DFT results

When Cs5AuO2Se (P4/mmm, No. 123) is calculated with DFT (LDA), the volume of the unit cell (9 atoms) is 303.4 Å³.